Simulation summary

Compound  Theory  Maximum phonon frequency ω_max at Γ (with NAC) [cm^-1]  Dielectric factor 1/ε∞ − 1/ε0 in the Fröhlich coupling
monoclinic ferric orthophosphate  r²SCAN+U, with HSE06's ε∞  1241  0.196